First-principles data

Within r²SCAN, SrCa2Sc6O12 [P-3] is found to have an E above hull of 30 meV per atom, a cohesive energy per atom of 6.70 eV per atom and a ρ of 4.11 g/cm^3.
In2 O5 Ra2 [Ima2] was studied in r²SCAN, where its E above hull equals 10 meV per atom, its cohesive energy per atom equals 4.66 eV per atom, its ρ equals 7.90 g/cm^3 and its E_form (SOC) equals -2.218 eV per atom.
Ba2 Cu3 O6 Sc1 [P4/mmm] was studied in r²SCAN, where its E above hull equals 58 meV per atom, its cohesive energy per atom equals 5.13 eV per atom and its ρ equals 5.91 g/cm^3.
Cl6 Li2 Na1 Np1 [R3] was studied in r²SCAN, where its E above hull equals 44 meV per atom, its cohesive energy per atom equals 3.84 eV per atom, its ρ equals 3.39 g/cm^3 and its E_form (SOC) equals -2.182 eV per atom.
Li3YTe3 [R-3] was studied in r²SCAN+rVV10, where its E above hull equals 33 meV per atom, its cohesive energy per atom equals 3.74 eV per atom, its ρ equals 4.27 g/cm^3 and its E_form (SOC) equals -1.340 eV per atom.
Within r²SCAN+rVV10, Ba2 I2 O1 [Ibam] is found to have an E above hull of 0.0 meV per atom, a cohesive energy per atom of 4.55 eV per atom, a ρ of 5.10 g/cm^3 and an E_form (SOC) of -2.495 eV per atom.
BaSrNi2O6 [P-6m2] was studied in r²SCAN+U, where its E above hull equals 21 meV per atom and its ρ equals 5.78 g/cm^3.
Cr2 O11 Ti4 [P-1] was studied in r²SCAN+U, where its E above hull equals 30 meV per atom and its ρ equals 4.46 g/cm^3.
AcCuTeO6 [P312] was studied in r²SCAN, where its E above hull equals 0.0 meV per atom, its cohesive energy per atom equals 4.79 eV per atom, its ρ equals 6.82 g/cm^3 and its E_form (SOC) equals -1.814 eV per atom.
Tl3CeBi3S8 [R-3m] was studied in r²SCAN+rVV10, where its E above hull equals 32 meV per atom, its cohesive energy per atom equals 3.70 eV per atom, its ρ equals 6.41 g/cm^3 and its E_form (SOC) equals -0.688 eV per atom.
Within r²SCAN+U, K4 O12 Pu3 Zn1 [Im-3m] is found to have an E above hull of 71 meV per atom and a ρ of 6.49 g/cm^3.
Within r²SCAN, Li3 Mg2 Se6 U1 [C2/m] is found to have an E above hull of 0.0 meV per atom, a cohesive energy per atom of 3.86 eV per atom, a ρ of 5.08 g/cm^3 and an E_form (SOC) of -1.471 eV per atom.
Within r²SCAN+rVV10, Fr2ReCl6 [Fm-3m] is found to have an E above hull of 0.0 meV per atom, a ρ of 5.09 g/cm^3 and an E_form (SOC) of -1.678 eV per atom.
Within r²SCAN+rVV10, La2 O5 Te2 Zr2 [I4/mmm] is found to have an E above hull of 99 meV per atom, a cohesive energy per atom of 6.77 eV per atom, a ρ of 5.85 g/cm^3 and an E_form (SOC) of -3.160 eV per atom.
Ba2 Ga1 La1 Se5 [P-1] was studied in r²SCAN+rVV10, where its E above hull equals 8 meV per atom, its cohesive energy per atom equals 4.76 eV per atom and its ρ equals 5.32 g/cm^3.
CeY2I6 [C2/m] was studied in r²SCAN+rVV10, where its E above hull equals 39 meV per atom, its cohesive energy per atom equals 3.89 eV per atom, its ρ equals 5.30 g/cm^3 and its E_form (SOC) equals -1.448 eV per atom.
Within r²SCAN, Cr1 Na3 Rh2 Se6 [C2/m] is found to have an E above hull of 21 meV per atom, a cohesive energy per atom of 3.65 eV per atom and a ρ of 5.41 g/cm^3.
Within r²SCAN, ordered Sr0.5Ca0.5ZrO3 [Cmmm] is found to have an E above hull of 56 meV per atom, a cohesive energy per atom of 6.77 eV per atom and a ρ of 4.96 g/cm^3.
Cd1 N3 O6 Rb1 [R3] was studied in r²SCAN, where its E above hull equals 98 meV per atom, its cohesive energy per atom equals 3.73 eV per atom and its ρ equals 3.62 g/cm^3.
K2 O6 Pu3 [C2/m] was studied in r²SCAN+U, where its E above hull equals 52 meV per atom and its ρ equals 7.24 g/cm^3.
C13H12Br2N4OPb [P-1] was studied in r²SCAN+rVV10, where its E above hull equals 219 meV per atom, its cohesive energy per atom equals 4.88 eV per atom, its ρ equals 2.70 g/cm^3 and its E_form (SOC) equals -0.132 eV per atom.
Within r²SCAN, Am1 Ba1 O8 P2 [C2/c] is found to have an E above hull of 0.0 meV per atom, a cohesive energy per atom of 5.72 eV per atom, a ρ of 6.11 g/cm^3 and an E_form (SOC) of -2.933 eV per atom.
Bi3 Te6 Y1 [P2_1/m] was studied in r²SCAN+rVV10, where its E above hull equals 45 meV per atom, its cohesive energy per atom equals 3.28 eV per atom, its ρ equals 7.13 g/cm^3 and its E_form (SOC) equals -0.518 eV per atom.
Within r²SCAN+rVV10, Ag1 In1 Mn1 Te3 [Cm] is found to have an E above hull of 21 meV per atom, a cohesive energy per atom of 3.18 eV per atom, a ρ of 5.62 g/cm^3 and an E_form (SOC) of -0.378 eV per atom.
CaYAl3O7 [P21] was studied in r²SCAN, where its E above hull equals 30 meV per atom, its cohesive energy per atom equals 6.50 eV per atom and its ρ equals 3.59 g/cm^3.
Within r²SCAN+rVV10, SrSn4Te5 [Immm] is found to have an E above hull of 28 meV per atom, a cohesive energy per atom of 3.44 eV per atom, a ρ of 6.05 g/cm^3 and an E_form (SOC) of -0.594 eV per atom.
Al1 Li6 Sb3 [P2_1/m] was studied in r²SCAN, where its E above hull equals 75 meV per atom, its cohesive energy per atom equals 2.65 eV per atom, its ρ equals 3.34 g/cm^3 and its E_form (SOC) equals -0.583 eV per atom.
Within r²SCAN+rVV10, CsAuPo [Pmma] is found to have an E above hull of 0.0 meV per atom, a cohesive energy per atom of 3.00 eV per atom, a ρ of 7.40 g/cm^3 and an E_form (SOC) of -0.589 eV per atom.
Within r²SCAN+U+rVV10, Cl7 Rb3 V1 [P4/mbm] is found to have an E above hull of 42 meV per atom and a ρ of 2.93 g/cm^3.
Ag2 Cr1 F1 S2 [P-3m1] was studied in r²SCAN, where its E above hull equals 202 meV per atom, its cohesive energy per atom equals 3.53 eV per atom and its ρ equals 5.92 g/cm^3.
Cu2 In1 O4 Y1 [P-3m1] was studied in r²SCAN, where its E above hull equals 40 meV per atom, its cohesive energy per atom equals 5.15 eV per atom and its ρ equals 5.64 g/cm^3.
Within r²SCAN+rVV10, Hg3BeTe4 [I-42m] is found to have an E above hull of 14 meV per atom, a cohesive energy per atom of 2.24 eV per atom, a ρ of 7.50 g/cm^3 and an E_form (SOC) of -0.233 eV per atom.